Computed values

DFT (r2SCAN) predicts that monoclinic Bi<sub>7</sub>O<sub>5</sub>F<sub>11</sub> (space group C2, #5) (remark: signs depend on the cell's orientation) has a piezoelectric constant d34 of 9.6 pC/N and a piezoelectric constant d36 of 12.6 pC/N.

DFT (r2SCAN) predicts that tetragonal TiTa<sub>2</sub>Si<sub>2</sub> (space group P4/mbm, #127) has an unscreened intraband plasma energy of 2.63 eV, a lowest unscreened intraband plasma energy over electric-field directions of 2.45 eV, a first (lowest) plasmon energy of 20.48 eV, a Q<sub>LSP</sub> (−ε′/ε″) at 633 nm of 0.02, an absorptance averaged over the solar spectrum in the opaque limit of 43 % and a luminous transmittance of a 10 nm thick film of 23 %.

DFT (r2SCAN) gives triclinic Ni<sub>2</sub>Rh<sub>3</sub>Ir<sub>2</sub> (space group P-1, #2) a ρλ along the worst axis of 8.66 ×10⁻¹⁶ Ω m² and a spin polarization of the current of -21 %.

r2SCAN+rVV10 with HSE06 band edges predicts that the BN(0001) (P6<sub>3</sub>/mmc)/LaSF(001) (P4/nmm) heterojunction has a valence band offset E<sub>v</sub>(film) − E<sub>v</sub>(substrate) of 0.04 eV and a conduction band offset E<sub>c</sub>(film) − E<sub>c</sub>(substrate) of 3.20 eV.

hybrid DFT (HSE06) gives monoclinic CrGe<sub>2</sub>Br<sub>6</sub> (space group C2/m, #12) a calculated energy band gap of 2.5 eV.

DFT (r2SCAN) gives TaSbO4 (space group Pc) a number of 5d electrons per tantalum atom in filled states of 2.3, a Ta 5d-band center vs. VBM (occupied states) of -4.90 eV, a number of 5s electrons per antimony atom in filled states of 1.6, a Sb 5s-band center vs. VBM (occupied states) of -6.06 eV, a number of 5p electrons per antimony atom in filled states of 1.4 and a Sb 5p-band center vs. VBM (occupied states) of -4.55 eV.

r2SCAN+U gives hexagonal gallium iron oxide (10-11) (space group P6<sub>3</sub>/mmc, #194) a specific surface energy of 1.2 J/m².

DFT (r2SCAN) gives the (20-23) surface of LaScCu4 (space group P6/mmm) a work function Φ of 3.3 eV.

DFT (r2SCAN) gives Ni2IrGa (space group P4/mmm) a cell volume per atom of 12 Å^3/atom.

DFT-PBEsol gives orthorhombic ordered In<sub>0.75</sub>Ga<sub>0.25</sub>S (space group Cmcm, #63) a reciprocal of the direction-averaged inverse hole effective mass of 0.452 m0, a Hill-averaged shear modulus G<sub>H</sub> of 12.16 GPa, a modulus of elasticity (Hill average) of 30.98 GPa, a ν (Hill average) of 0.274 and a longitudinal sound velocity v<sub>l</sub> (polycrystalline) of 2.887 km/s.

vdW-DF-C09 predicts that trigonal HfSnVS<sub>6</sub> (space group P312, #149) has a cell volume per atom of 20 Å^3/atom.

hybrid DFT (HSE06) gives Zr2Cu2Si2AsP (space group P4mm) a min. optical phonon freq. at Γ (imag. as negative) of 104.2 cm^-1.

DFT (r2SCAN) predicts that the 1s core orbital of nitrogen in γ′-tetracobalt nitride (reference: TiN, in space group 225) has a binding energy E<sub>B</sub> (E<sub>F</sub> = 0) of 397.94 eV, a core-electron binding energy shift (ΔCEBE) of 0.77 eV, a core-level shift in the initial-state approximation of 0.82 eV and a final-state part of the XPS binding energy shift of -0.05 eV.

PBEsol + SOC predicts that Y2HfN3 (space group P-3m1) has a Drude plasma frequency of 5.3 eV, a root mean square electron velocity on the Fermi surface of 0.88 ×10⁶ m/s, an electronic density of states N(E<sub>F</sub>) for both spin directions of 0.18 per eV per atom, a λ<sub>e</sub>-ph of 0.36, a transport electron-phonon coupling constant of 0.42 and a phonon energy at which the cumulative transport electron-phonon coupling reaches half its total of 51 meV.

r2SCAN+rVV10 gives tetragonal ordered Mg<sub>0.5</sub>Hg<sub>0.5</sub>Te (space group P-4m2, #115) a bulk modulus of 41 GPa.

r2SCAN with HSE06 band edges gives the Er<sub>3</sub>Si<sub>5</sub>/Si(111) metal-semiconductor junction, with F segregated at the interface (remark: this method failed its lab check; 4f levels left out) a φ<sub>Bn</sub> of 0.22 eV and a φ<sub>Bp</sub> of 0.90 eV.

DFT (r2SCAN) gives monoclinic Sr<sub>2</sub>BiSbO<sub>6</sub> (space group P2<sub>1</sub>/c, #14) an elastic shear modulus of 60.9 GPa, an elastic modulus of 159 GPa, a Poisson coefficient of 0.30, a ρ of 6.80 g/cc, a bulk modulus of 135 GPa and a universal anisotropy index A^U of 0.28.

DFT (r2SCAN) predicts that trigonal CaZn<sub>2</sub>P<sub>2</sub> (space group P-3m1, #164) has an elastic shear modulus of 51 GPa and an elastic modulus of 124 GPa.

DFT (r2SCAN) gives orthorhombic ordered W<sub>0.8125</sub>Mo<sub>0.1875</sub> (space group Amm2, #38) a C<sub>11</sub> of 545 GPa, a C<sub>12</sub> of 194 GPa, a C<sub>13</sub> of 195 GPa, a C<sub>22</sub> of 513 GPa, a C<sub>23</sub> of 226 GPa and a C<sub>33</sub> of 513 GPa.

r2SCAN + SOC gives tetragonal PtSnO<sub>4</sub> (space group I4<sub>1</sub>md, #109) (remark: The undoped crystal's own electrons and holes change the coefficient by 10 μV/K or more up to 10¹⁸ per cm³ at 900 K, and the second set's often at heavier doping and lower temperature too. Those values hang on the gap, and on giving electrons and holes the same relaxation time. r2SCAN usually makes a gap too narrow. HSE06 gives these bands a gap of 2.63 eV) an intrinsic electrical conductivity divided by the relaxation time at 900 K of 0.0055 ×10¹⁸ per Ω m s.

DFT (r2SCAN) predicts that monoclinic SrLaTiN<sub>3</sub> (space group C2/c, #15) has a ρ of 5.35 g/cc, a ΔE vs. competing phases of 26 meV/atom and an E<sub>coh</sub> per atom of 5.70 eV atom⁻¹.

r2SCAN+rVV10 gives tetragonal KGaTe<sub>2</sub> (space group I4/mcm, #140) a cell volume per atom of 32 Å^3/atom.

PET-MAD, harmonic, on a structure that the potential relaxed and DFT didn't gives orthorhombic Cu<sub>5</sub>Si<sub>2</sub> (space group Ibam, #72) a MLIP-predicted lowest ω<sub>opt</sub>(Γ) (< 0 if imaginary) of -23 cm^-1, a highest Γ-point phonon frequency without LO-TO splitting (machine-learning potential) of 369 cm^-1, a lowest phonon frequency at cell-doubling wavevectors from a machine-learning potential (negative if imaginary) of 48 cm^-1, a largest imaginary phonon frequency from a machine-learning potential (given as negative, 0 if none) of -23 cm^-1 and a highest phonon frequency from a machine-learned interatomic potential of 375 cm^-1.

r2SCAN and r2SCAN+rVV10 gives As2Se3 (space group P-3m1) an electronic contribution to the dielectric constant of 24.8, an ionic contribution to the dielectric constant of 405, a refractive index n of 4.98, a refractive index anisotropy (Δn) of 2.061, a below-gap reflectance of 0.443 and an α<sub>e</sub> of 24.8 Å³ per formula unit. Experiment gives As2Se3 (amorphous) a refractive index of 2.7728 (at 12000 nm). Experiment gives As2Se3 (phase not stated) an electronic permittivity of 10.5 (along a, 300 K).

DFT (r2SCAN) gives cubic Zr<sub>4</sub>Ir<sub>2</sub>N (space group Fd-3m, #227) a zirconium 4d density of states at the Fermi energy per eV per zirconium atom of 0.78, an iridium 5d density of states at the Fermi energy per eV per iridium atom of 0.55 and a nitrogen 2p density of states at the Fermi energy per eV per nitrogen atom of 0.065.

hybrid DFT (HSE06) predicts that orthorhombic Ag<sub>2</sub>MgF<sub>5</sub> (space group Pbcn, #60) has a calculated band gap in one spin channel of 4.06 eV.

DFT (r2SCAN) predicts that tetragonal Sc<sub>4</sub>AuGa<sub>3</sub> (space group P4/mmm, #123) has a bulk modulus of 90 GPa.

r2SCAN + SOC gives hole-type charge carriers in tetragonal KMgSb (space group P4/nmm, #129) a thermopower at 300 K for a doping level of 1e+18 cm⁻³ of 499 μV/K, a thermopower at 300 K for a doping level of 1e+19 cm⁻³ of 301 μV/K, a thermopower at 300 K for a doping level of 1e+20 cm⁻³ of 118 μV/K and a thermopower at 300 K for a doping level of 1e+21 cm⁻³ of 39 μV/K.

PET-OMAD-S (machine-learned potential) gives monoclinic ScIn<sub>2</sub>AlN<sub>4</sub> (space group P2/m, #10) a bulk modulus of 202 GPa.

r2SCAN with HSE06 band edges gives a N substitutional on O in monoclinic ordered Mg<sub>0.5</sub>Cd<sub>0.5</sub>O (space group Cm, #8) (2a site at (0.31, 0, 0.46)) a 0–0 transition energy for hole capture starting from charge state -1 of 2.11 eV, a lattice reorganization energy λ (h⁺ capture, initial q = -1) of 0.52 eV, a mean energy of the phonons coupled to hole capture by a centre of charge -1 of 50 meV, a lower limit of the Huang-Rhys parameter for hole capture at q = -1 of 10.5, a classical hole capture barrier (q = -1) of 1.20 eV and an emission maximum assuming radiative hole capture by a center of charge -1 of 1.59 eV.

r2SCAN+rVV10 with HSE06 band edges predicts that the BaMg<sub>2</sub>P<sub>2</sub>(0001) (P-3m1)/BaMg<sub>2</sub>Bi<sub>2</sub>(0001) (P-3m1) heterojunction has a valence band offset E<sub>v</sub>(film) − E<sub>v</sub>(substrate) of -1.14 eV and a conduction band offset E<sub>c</sub>(film) − E<sub>c</sub>(substrate) of 0.05 eV.

DFT (r2SCAN) predicts that Zn4Se3S (space group P-43m) has an average linear thermal expansion coefficient at 1000 K of 8.7 ppm/K and an average linear thermal expansion coefficient at 1300 K of 8.7 ppm/K.